Simulation summary

Compound, Space group, Functional, Result
YTaSn, P4/nmm, r2SCAN meta-GGA, N_4d(EF) of Y in states/(eV·Y atom) 0.47; N_5d(EF) of Ta in states/(eV·Ta atom) 0.54; N_5s(EF) of Sn in states/(eV·Sn atom) 0.004; N_5p(EF) of Sn in states/(eV·Sn atom) 0.078
Fe2Ir, Cmcm, r2SCAN meta-GGA, N_3d(EF) of Fe in states/(eV·Fe atom) 0.39; N_5d(EF) of Ir in states/(eV·Ir atom) 0.25
Ba2LaPt, P4/nmm, r2SCAN meta-GGA, N_5d(EF) of Ba in states/(eV·Ba atom) 0.63; N_5d(EF) of La in states/(eV·La atom) 0.47; N_4f(EF) of La in states/(eV·La atom) 0.059; N_5d(EF) of Pt in states/(eV·Pt atom) 0.041
Zr5AgSb3, P6_3/mcm, r2SCAN meta-GGA, N_4d(EF) of Zr in states/(eV·Zr atom) 0.73; N_4d(EF) of Ag in states/(eV·Ag atom) 0.075; N_5s(EF) of Sb in states/(eV·Sb atom) 0.009; N_5p(EF) of Sb in states/(eV·Sb atom) 0.084
Y7Rh2Se2, Imm2, r2SCAN meta-GGA, N_4d(EF) of Y in states/(eV·Y atom) 0.69; N_4d(EF) of Rh in states/(eV·Rh atom) 0.21; N_4p(EF) of Se in states/(eV·Se atom) 0.031
Fe2CuZn, Cmm2, r2SCAN meta-GGA, N_3d(EF) of Fe in states/(eV·Fe atom) 0.42; N_3d(EF) of Cu in states/(eV·Cu atom) 0.10; N_3d(EF) of Zn in states/(eV·Zn atom) 0.008
Cs3Sr(BO3)2, P-3m1, r2SCAN meta-GGA, N_4d(EF) of Sr in states/(eV·Sr atom) 0.11; N_2p(EF) of B in states/(eV·B atom) 0.001; N_2p(EF) of O in states/(eV·O atom) 0.94
HfTe, Pnma, r2SCAN meta-GGA, N_5d(EF) of Hf in states/(eV·Hf atom) 0.55; N_5s(EF) of Te in states/(eV·Te atom) 0.012; N_5p(EF) of Te in states/(eV·Te atom) 0.045